crystal	space group	case	method	result
cubic W₄SrO₁₂	Im3̄m	-	r2SCAN+rVV10, harmonic	band-edge frequency ratio f_upper/f_lower of the first phononic bandgap calculated with r2SCAN (1 if no gap exists) 1.1; r2SCAN ZPE 70.2 meV/atom; DFT (r2SCAN) vibrational entropy at T = 298 K 314 J/(mol K)
orthorhombic LiIO₃	Pnma	-	r2SCAN, harmonic	band-edge frequency ratio f_upper/f_lower of the first phononic bandgap calculated with r2SCAN (1 if no gap exists) 1.45; r2SCAN ZPE 63.3 meV/atom; DFT (r2SCAN) vibrational entropy at T = 298 K 109.0 J/(mol K)
orthorhombic Ta₂YN₄	Cmcm	-	r2SCAN, harmonic	band-edge frequency ratio f_upper/f_lower of the first phononic bandgap calculated with r2SCAN (1 if no gap exists) 1.05; r2SCAN ZPE 67.5 meV/atom; DFT (r2SCAN) vibrational entropy at T = 298 K 140.0 J/(mol K)
AlTi₂C MAX phase	P6₃/mmc	element: Al	r2SCAN, harmonic	band-edge frequency ratio f_upper/f_lower of the first phononic bandgap calculated with r2SCAN (1 if no gap exists) 1.02; r2SCAN ZPE 65.6 meV/atom; DFT (r2SCAN) vibrational entropy at T = 298 K 71.6 J/(mol K); aluminum phonon band centre ωav (r2SCAN) 225 1/cm; aluminum mean force constant ⟨F⟩ calculated with r2SCAN 87 N/m; RMS displacement of Al along one axis at 0 K (r2SCAN) 0.0551 Å